DFT results

## ordered GeSe0.5S0.5 (001) (No. 11)
r2SCAN meta-GGA results
surface energy: 0.08 J/m2

## Rb3Sc3SnSe8 (No. 166)
r2SCAN+rVV10 results
mean Bader basin volume (Rb): 28.1 Å³
mean Bader basin volume (Sc): 10.8 Å³
mean Bader basin volume (Sn): 17.1 Å³
mean Bader basin volume (Se): 35.8 Å³